Simulation summary

Within PBE, Li2MgNb2O7 (space group I4/mmm) is found to have a cell volume V (Z = 2) of 282.2 Å³ and a volume per atom of 11.76 Å³. ZrIrGa2 (space group Cmcm, no. 63) was studied in r2SCAN, where its cell volume V equals 265.9 Å³ and its number of formula units Z equals 4.